Computed values

Compound & Symmetry & Functional & Unit cell volume (hexagonal axes) [Å³] & Number of atoms in the cell \\
\hline
Mg2ScAl3O8 & R-3m & DFT (PBEsol) & 424.3 & 42 \\